{"formula": "La₃YSc₃Se₈", "sg": "R3̄m", "xc": "r2SCAN+rVV10", "permittivity at 633 nm (ε1)": 0.95, "permittivity at 633 nm (ε2)": 2.1}
{"formula": "SrAg2BS4", "sg": "I-42m", "xc": "DFT-r2SCAN", "permittivity at 633 nm (ε1)": 3.2, "permittivity at 633 nm (ε2)": 1.5}
{"formula": "Y₂NiPd", "sg": "Pmc2₁", "xc": "DFT-r2SCAN", "permittivity at 633 nm (ε1)": -2.7, "permittivity at 633 nm (ε2)": 18}
{"formula": "Ca2Rh5B2Sb", "sg": "P4/mbm", "xc": "DFT-r2SCAN", "permittivity at 633 nm (ε1)": 6.8, "permittivity at 633 nm (ε2)": 19}
{"formula": "YPd₆Al", "sg": "P4/mmm", "xc": "DFT-r2SCAN", "permittivity at 633 nm (ε1)": 6.7, "permittivity at 633 nm (ε2)": 26}
{"formula": "CaSn2", "sg": "Cmmm", "xc": "DFT-r2SCAN", "permittivity at 633 nm (ε1)": -20, "permittivity at 633 nm (ε2)": 21}
{"formula": "Y₆Ge₂SbS₃", "sg": "C2/m", "xc": "DFT-r2SCAN", "permittivity at 633 nm (ε1)": 5.8, "permittivity at 633 nm (ε2)": 9.5}
{"formula": "V₂MoRh₉", "sg": "R3m", "xc": "DFT-r2SCAN", "permittivity at 633 nm (ε1)": -5.9, "permittivity at 633 nm (ε2)": 67}
{"formula": "BaIr₆Al₁₂", "sg": "R3̄m", "xc": "DFT-r2SCAN", "permittivity at 633 nm (ε1)": 7.3, "permittivity at 633 nm (ε2)": 10}
{"formula": "ordered W₀.₅Mo₀.₅Ru₃", "sg": "P6̄m2", "xc": "DFT-r2SCAN", "permittivity at 633 nm (ε1)": 7.7, "permittivity at 633 nm (ε2)": 42}
{"formula": "Sc₆Ga₂C", "sg": "Fm3̄m", "xc": "DFT-r2SCAN", "permittivity at 633 nm (ε1)": -2.1, "permittivity at 633 nm (ε2)": 20}
{"formula": "AgSb", "sg": "Cmcm", "xc": "r2SCAN+rVV10", "permittivity at 633 nm (ε1)": -8.0, "permittivity at 633 nm (ε2)": 16}
{"formula": "CaZn10Al2", "sg": "Fmmm", "xc": "DFT-r2SCAN", "permittivity at 633 nm (ε1)": -22, "permittivity at 633 nm (ε2)": 40}
{"formula": "Ti10ZnSb5", "sg": "I422", "xc": "DFT-r2SCAN", "permittivity at 633 nm (ε1)": 0.03, "permittivity at 633 nm (ε2)": 15}
{"formula": "Ba₂Ag₅Al₅", "sg": "Pmmm", "xc": "DFT-r2SCAN", "permittivity at 633 nm (ε1)": -5.8, "permittivity at 633 nm (ε2)": 20}
{"formula": "Fe2RhSi", "sg": "F-43m", "xc": "DFT-r2SCAN", "permittivity at 633 nm (ε1)": -3.8, "permittivity at 633 nm (ε2)": 31}
{"formula": "Ir2CuZn8", "sg": "Immm", "xc": "DFT-r2SCAN", "permittivity at 633 nm (ε1)": -8.3, "permittivity at 633 nm (ε2)": 19}
{"formula": "Mo₄BeB₃", "sg": "Pmm2", "xc": "DFT-r2SCAN", "permittivity at 633 nm (ε1)": -2.2, "permittivity at 633 nm (ε2)": 18}
{"formula": "Sc₄GaS₃", "sg": "I4/mmm", "xc": "DFT-r2SCAN", "permittivity at 633 nm (ε1)": 0.15, "permittivity at 633 nm (ε2)": 13}
{"formula": "HfPd₂Zn₃", "sg": "P4mm", "xc": "DFT-r2SCAN", "permittivity at 633 nm (ε1)": -6.3, "permittivity at 633 nm (ε2)": 12}
{"formula": "NiIr₅", "sg": "Cmmm", "xc": "DFT-r2SCAN", "permittivity at 633 nm (ε1)": -26, "permittivity at 633 nm (ε2)": 39}
{"formula": "Mg2NbRh3", "sg": "P4/mmm", "xc": "DFT-r2SCAN", "permittivity at 633 nm (ε1)": 1.2, "permittivity at 633 nm (ε2)": 17}
{"formula": "Mo₂N", "sg": "R3̄m", "xc": "DFT-r2SCAN", "permittivity at 633 nm (ε1)": 3.9, "permittivity at 633 nm (ε2)": 24}
{"formula": "Ni₆AgAl", "sg": "P4/mmm", "xc": "DFT-r2SCAN", "permittivity at 633 nm (ε1)": -11, "permittivity at 633 nm (ε2)": 18}